First-principles data

Within the study of a defect in DD-RSH-CAM (with r2SCAN's lattice and size correction), the point defect He_Zn in ordered ZnSe₀.₂₅S₀.₇₅ (space group R3m) is found to have a donor level below the CBM (DD-RSH-CAM) of 2.63 eV, a DD-RSH-CAM acceptor transition level of the defect relative to the valence band maximum of 0.79 eV and a distance of the deepest charge transition level from the closer band edge, calculated with DD-RSH-CAM of 1.45 eV.